First-principles data

Compound; Symmetry; Method; Result
PdLi8; I4/mmm; GGA-PBEsol; "unit cell volume 307.3 Å³; number of atoms in the cell 18"
ZnCdSe2; P-4m2; Stillinger-Weber (force field); "unit cell volume 100.4 Å³; number of formula units Z 1; volume per atom 25.11 Å³"
Co2GeO5; C2/c; r2SCAN+U; unit cell volume (Z = 4) 280.6 Å³
BiAlSe2Te; R3m; LDA; unit cell volume (hexagonal axes, 15 atoms) 386.8 Å³
In2AlGaTe4; P1; HSE; "unit cell volume 260.4 Å³; number of formula units Z 1"
La2Si3O9; P-1; r2SCAN+rVV10; "unit cell volume (Z = 2) 416.4 Å³; volume per atom 14.87 Å³"
VIr3; Pm-3m; GGA-PBEsol; unit cell volume (4 atoms) 54.71 Å³
Rh3CuGa2; P-3m1; GGA-PBEsol; "unit cell volume 78.40 Å³; number of atoms in the cell 6"